DFT results

1. FeRh2IrO8 [Cmmm], 193Ir Mössbauer spectrum: r2SCAN δ(Ir) relative to metallic Ir -0.19 mm/s